Calculated properties

## Ni₃ZnGa₃ (#166)
DFT-r2SCAN results
reflectivity at 450 nm: 44 %
reflectivity at 550 nm: 43 %
reflectivity at 633 nm: 49 %
reflectivity at 650 nm: 52 %

## CsPdHBr₆ (#2)
r2SCAN+rVV10 results
formation energy: -0.68 eV/atom